Simulation summary

| crystal | symmetry | theory | n∞ | electronic dielectric constant | n at 589 nm | static electronic birefringence | 589 nm birefringence | Vd |
|---|---|---|---|---|---|---|---|---|
| Ag1 Bi1 F4 | I4_1/amd, #141 | r²SCAN shifted to the HSE06 gap | 1.76 | 3.08 | 1.78 | 0.005 | 0.005 | 40 |
| C7H3NO4Pb | P2_1/c, #14 | r²SCAN+rVV10 shifted to the HSE06 gap | 1.88 | 3.52 | 1.93 | 0.244 | 0.265 | 23 |
| Ge1 Mg1 O5 Si1 | C2/c, #15 | r²SCAN shifted to the HSE06 gap | 1.69 | 2.85 | 1.70 | 0.018 | 0.017 | 70 |
| Bi1 Cl6 In1 Mg1 | P-31c, #163 | r²SCAN+rVV10 shifted to the HSE06 gap | 1.96 | 3.85 | 2.04 | 0.023 | 0.022 | 16 |